Calculated properties

C12H12BIN8Pb (space group P-1) by r²SCAN with spin–orbit coupling -> valence-band spin splitting 0.00 meV, valence-band linear Rashba/Dresselhaus spin-splitting coefficient 0.00 eV Å, CB spin splitting 0.00 meV, spin-splitting strength α in the conduction band 0.00 eV Å
a-Hf0.58Al0.17Sc0.15Mg0.1O1.74 by r²SCAN (remark: a learned potential made the glass) -> DC dielectric constant 17.260
Sr2CdAs2 (100) surface (space group No. 36), 8.8 Å slab by r²SCAN+D3(BJ)-ATM -> surface electron affinity χ 3.06 eV
GeSe in bilayer form by r²SCAN+rVV10 -> separation work 0.453 J m-2, interlayer shear stiffness 29.2 GPa/nm, interlayer gap measured between outermost atom centers 2.791 Å
Zr6RuSb2 (space group No. 189) by r²SCAN -> spectral reflectance R(λ) at 450 nm 48 %, spectral reflectance R(λ) at 550 nm 53 %, spectral reflectance R(λ) at 633 nm 54 %, spectral reflectance R(λ) at 650 nm 54 %
caesium magnesium bromide (space group No. 194), for T = 300 K by r²SCAN+rVV10 -> lattice contribution to the thermal conductivity 0.99 W m-1 K-1, κ_lat without phonon-isotope scattering 1.0 W m-1 K-1, lattice thermal conductivity at a grain size of 100 nm 0.91 W m-1 K-1, thermal diffusivity α (lattice only) 0.79 mm²/s, C_V 1.26 MJ/(m³ K), heat-capacity-weighted anharmonic linewidth (% of frequency) 5.9
Zr4GaP (space group P4/mcc) by r²SCAN -> principal EFG component V_zz at the Zr site 4.18 ×10²¹ V/m², quadrupole asymmetry parameter for zirconium 0.07, abs(C_Q) for Zr 17.8 MHz, max. NQR freq. (Zr) 5.34 MHz, principal EFG component V_zz at the Ga site 6.19 ×10²¹ V/m², quadrupole asymmetry parameter for gallium 0.00
NdSF (space group No. 67) by B1WC -> computed VBM–CBM gap 2.21 eV; vs experiment: NdSF (tetragonal, PbFCl type, P4/nmm): optical gap = 2.6 eV (diffuse reflectance)
K2NaYI6 (space group No. 146) by r²SCAN+rVV10 -> convex hull distance ΔE_hull 26 meV atom⁻¹, atomization energy per atom 3.21 eV atom⁻¹, theoretical density 3.75 g/cm3, ΔE_f with SOC -1.588 eV atom⁻¹
K2LiVO4 (space group No. 36) by r²SCAN shifted to the HSE06 gap -> direct absorption onset at α = 1 μm⁻¹ 5.63 eV, computed excess of the optical onset over the energy gap 0.02 eV, direct absorption onset at α = 10 μm⁻¹ 5.76 eV, direct contribution to the absorption coefficient at 589 nm 0.00 per μm, ideal solar cell efficiency for a 0.5 μm thick absorber with direct absorption only 0.0 %
RbNiCrCl6 (space group No. 149) by r²SCAN+U+rVV10 shifted to the HSE06 gap -> RI at 589 nm (polarization ⊥ c) 1.82, refractive index n_c at 589 nm 1.78
Sc2MgPd (space group No. 123) by r²SCAN -> Fermi-level density of states 0.59 per eV per atom